Calculated properties

Q: What does DFT-HSE06 give for Sr$_6$N$_3$Cl$_2$F (space group P$\bar{3}$m1)?
A: The cell volume (12 atoms) is 259.3 Å³ and the volume per atom is 21.61 Å³.

Task: estimate the PET-OMAD-S+D3(BJ) (machine-learned potential) result for Zn$_4$CdMg$_3$O$_8$ (space group Pm).
Answer: unit cell volume 193.3 Å³, number of atoms in the cell 16 and volume per atom 12.08 Å³